Calculations on Zn2SrP2 (#164) with ensemble Monte Carlo (on r2SCAN's valleys corrected by HSE06) yield a relative decrease in electron velocity between the peak-velocity field and twice that field of 20 %, a peak electron drift velocity of 1.18 10⁷ cm/s, an applied field needed to bring electrons to 90% of their highest drift velocity of 87 kV/cm, a μe along the field (Monte Carlo) of 200 cm²/(V s), a field strength at which the electron drift velocity vd peaks of 130 kV/cm and an electron ⟨E⟩ at 100 kV/cm of 0.123 eV.